{"formula": "NaInS2", "sg": "R-3m", "xc": "r²SCAN+rVV10", "E_form [eV/atom]": -1.12}